Computed values

r2SCAN+rVV10 predicts that I4/mmm In(101) on I4/mmm Tb2O2Te(101) has a shortest interatomic distance across the interface of 2.38 angstrom and an interfacial dipole of 1.67 eV.